| Crystal | Method | Remark | Result |
|---|---|---|---|
| Er(10-11) (P6_3/mmc)/CaO(100) (Fm-3m) interface | r²SCAN+rVV10 with HSE06 band edges | this method failed a lab check: a barrier's change between two metals on one substrate; 4f levels left out | electron barrier 0.41 eV; hole barrier 4.90 eV |
| Ir(001)/YF3(111) stack | r²SCAN+rVV10 with HSE06 band edges | - | electron barrier 4.85 eV |
| Bi3Se4(0001) (R-3m)/Ba2TiSi2O8(100) (P4bm) interface | r²SCAN+rVV10 with HSE06 band edges | this method failed a lab check: a barrier's change between two metals on one substrate | electron barrier 1.44 eV; hole barrier 4.42 eV |
| Bi(0001)–single-layer ZrNCl interface | r²SCAN+rVV10 with HSE06 band edges | this method failed a lab check: a barrier's change between two contacts, against spectra | electron barrier 0.200 eV; hole barrier 2.68 eV |
| Cu3Au(111) on TiO2-ended SrTiO3(001) (cubic perovskite structure) | r²SCAN+rVV10 with HSE06 band edges | - | electron barrier 0.25 eV |
| VZn3 on AlGaN2(10-10) | r²SCAN with HSE06 band edges | this method failed its lab check | electron barrier 1.55 eV; hole barrier 2.63 eV |
| Al(110) (Fm-3m)/MgTa2O6(101) (P4_2/mnm) interface | r²SCAN+rVV10 with HSE06 band edges | this method failed a lab check: a barrier's change between two metals on one substrate | electron barrier 0.35 eV; hole barrier 4.09 eV |
| Lu(0001) (P6_3/mmc)/Ge(111) (Fd-3m) interface | r²SCAN+rVV10 with HSE06 band edges | this method failed a lab check: a barrier's change between two metals on one substrate | electron barrier 0.510 eV; hole barrier 0.161 eV |
| amorphous Y0.6Hf0.4O1.7 gate dielectric on Ge | r²SCAN with hybrid band edges | a learned potential made the glass; this method failed its lab check | electron barrier 2.687 eV; hole barrier 2.691 eV |
| P6/mmm NdGa2(10-12) on F-43m GaSb(100) | r²SCAN+rVV10 with HSE06 band edges | this method failed a lab check: a barrier's change between two metals on one substrate; 4f levels left out | electron barrier 0.241 eV; hole barrier 0.373 eV |
| MoTe2(001) (P2_1/m)/SrS(100) (Fm-3m) interface | r²SCAN+rVV10 with HSE06 band edges | this method failed a lab check: a barrier's change between two metals on one substrate | electron barrier 2.69 eV; hole barrier 0.730 eV |
| ZrAl3 deposited on InGaAs2(110) | r²SCAN with HSE06 band edges | this method failed its lab check | electron barrier -0.10 eV; hole barrier 0.62 eV |
| CuS2(110) (Pa-3)/WS2(0001) (P6_3/mmc) interface | r²SCAN+rVV10 with HSE06 band edges | this method failed a lab check: a barrier's change between two metals on one substrate | electron barrier 1.36 eV; hole barrier 0.15 eV |
| IrGa on Si(111) | r²SCAN with HSE06 band edges | this method failed its lab check | electron barrier 0.70 eV; hole barrier 0.42 eV |
| MoSi2(001) (I4/mmm)/Ba2ZnN2(001) (I4/mmm) interface | r²SCAN+rVV10 with HSE06 band edges | this method failed a lab check: a barrier's change between two metals on one substrate | electron barrier 0.97 eV; hole barrier 0.22 eV |
| Ir(111)/YAlO3(001) stack | r²SCAN+rVV10 with HSE06 band edges | - | electron barrier 3.84 eV |
| Ga(001) (Cmce)/Ge2Sb2Te5(0001) (P-3m1) interface | r²SCAN+rVV10 with HSE06 band edges | this method failed a lab check: a barrier's change between two metals on one substrate | electron barrier -0.10 eV; hole barrier 0.44 eV |
| amorphous Ta0.6Ge0.4O2.3 on 4H-SiC | r²SCAN with hybrid band edges | a learned potential made the glass; this method failed a lab check: barrier for electrons | electron barrier 0.631 eV |
| ZrMo2 on 6H-SiC(000-1) | r²SCAN with HSE06 band edges | this method failed its lab check | electron barrier 1.40 eV; hole barrier 1.51 eV |
| Cr(110)–single-layer GaTe interface | r²SCAN+rVV10 with HSE06 band edges | this method failed a lab check: a barrier's change between two contacts, against spectra | electron barrier 0.636 eV; hole barrier 1.49 eV |
| Ni2In3 deposited on AlGaN2(0001) | r²SCAN with HSE06 band edges | this method failed its lab check | electron barrier 1.67 eV; hole barrier 2.51 eV |
| amorphous Si0.9Al0.1O0.78N0.78 gate dielectric on 4H-SiC | r²SCAN with hybrid band edges | a learned potential made the glass; this method failed a lab check: barrier for electrons | electron barrier 2.324 eV |
| Os(0001) (P6_3/mmc)/SiO2(01-11) (P3_221) interface | r²SCAN+rVV10 with HSE06 band edges | this method failed a lab check: a barrier's change between two metals on one substrate | electron barrier 3.50 eV; hole barrier 4.37 eV |
| amorphous ZrO1.71N0.19 gate dielectric on 4H-SiC | r²SCAN with hybrid band edges | a learned potential made the glass; this method failed a lab check: barrier for electrons | electron barrier 0.014 eV |